When As (space group Pm-3m) is calculated with DFT-r2SCAN, the conventional cell volume (1 atom) is 19.81 Å³.

When rhombohedral Fe5Co4Al (space group R-3m, no. 166) is calculated with DFT-r2SCAN, the conventional cell volume (hexagonal axes) is 341.1 Å³ and the number of formula units Z is 3.